{"formula": "Co5InAl4", "sg": "P4/mmm", "xc": "r2SCAN", "plasma frequency [eV]": 3.37, "rms Fermi velocity [×10⁵ m/s]": 4.55, "resistivity times mean free path [×10⁻¹⁶ Ω m²]": 21.2, "lowest plasma frequency [eV]": 3.02, "highest plasma frequency [eV]": 3.52, "resistivity times mean free path along best axis [×10⁻¹⁶ Ω m²]": 18.9}
{"formula": "marcasite-type ruthenium diarsenide", "xc": "r²SCAN+SOC", "remark": "The undoped crystal's own electrons and holes change the coefficient by 10 μV/K or more up to 10¹⁸ per cm³ at 600 K and up to 10²⁰ at 900 K, and the second set's often at heavier doping and lower temperature too. Those values hang on the gap, and on giving electrons and holes the same relaxation time. r2SCAN usually makes a gap too narrow. HSE06 gives these bands a gap of 0.97 eV", "undoped conductivity over relaxation time (a, 300 K) [×10¹⁸ per Ω m s]": 6.2e-05, "undoped conductivity over relaxation time (a, 600 K) [×10¹⁸ per Ω m s]": 0.056, "undoped conductivity over relaxation time (a, 900 K) [×10¹⁸ per Ω m s]": 0.68, "undoped conductivity over relaxation time (b, 300 K) [×10¹⁸ per Ω m s]": 3.6e-05, "undoped conductivity over relaxation time (b, 600 K) [×10¹⁸ per Ω m s]": 0.033, "undoped conductivity over relaxation time (b, 900 K) [×10¹⁸ per Ω m s]": 0.47}
{"formula": "Y2Zr2S7", "sg": "Imm2", "xc": "r²SCAN shifted to the HSE06 gap", "refractive index at long wavelengths": 3.09, "electronic permittivity": 9.52, "refractive index at 589 nm": 3.25, "birefringence at long wavelengths": 0.074, "birefringence at 589 nm": 0.158, "onset of direct absorption at 1 per μm [eV]": 1.07}
{"formula": "TaW3", "sg": "Immm", "xc": "OFR2", "volume [Å³ per atom]": 16.2}